First-principles data

formula & symmetry & functional & result \\
\hline
Ag$_2$GaSnTe$_4$ & Fmm2 & r2SCAN+rVV10 & elastic constant C$_{11}$ 47.2 GPa; elastic constant C$_{12}$ 34.9 GPa; elastic constant C$_{13}$ 29.2 GPa; elastic constant C$_{22}$ 73.5 GPa; elastic constant C$_{23}$ 45.9 GPa; elastic constant C$_{33}$ 46.3 GPa \\
Mn$_2$NiGaN & P4/mmm & r2SCAN & elastic constant C$_{11}$ 261 GPa; elastic constant C$_{12}$ 81.5 GPa; elastic constant C$_{13}$ 86.1 GPa; elastic constant C$_{33}$ 273 GPa; elastic constant C$_{44}$ 45.8 GPa; elastic constant C$_{66}$ 62.1 GPa \\
TaRh$_4$Al$_5$ & P4/mmm & r2SCAN & elastic constant C$_{11}$ 360 GPa; elastic constant C$_{12}$ 115 GPa; elastic constant C$_{13}$ 145 GPa; elastic constant C$_{33}$ 286 GPa; elastic constant C$_{44}$ 129 GPa; elastic constant C$_{66}$ 97.4 GPa \\
Y$_2$CoGa & P2$_1$/m & r2SCAN & elastic constant C$_{46}$ 5.7 GPa \\
Y$_3$Pd$_4$Ga$_2$ & C2/m & r2SCAN & elastic constant C$_{46}$ -6.2 GPa \\
ferrobustamite (Ca$_5$FeSi$_6$O$_{18}$) & - & r2SCAN+U & elastic constant C$_{44}$ 33.3 GPa; elastic constant C$_{55}$ 46.7 GPa; elastic constant C$_{66}$ 62.7 GPa; elastic constant C$_{14}$ 1.4 GPa; elastic constant C$_{15}$ -4.9 GPa; elastic constant C$_{16}$ -0.5 GPa \\
SrNiRuB2 & I-4m2 & r2SCAN & elastic constant C$_{11}$ 253 GPa; elastic constant C$_{12}$ 89.3 GPa; elastic constant C$_{13}$ 35.5 GPa; elastic constant C$_{33}$ 141 GPa; elastic constant C$_{44}$ 37.4 GPa; elastic constant C$_{66}$ 119 GPa \\
Y4Co3Zn & Pmm2 & r2SCAN & elastic constant C$_{11}$ 105 GPa; elastic constant C$_{12}$ 52.0 GPa; elastic constant C$_{13}$ 46.9 GPa; elastic constant C$_{22}$ 91.7 GPa; elastic constant C$_{23}$ 52.8 GPa; elastic constant C$_{33}$ 73.0 GPa \\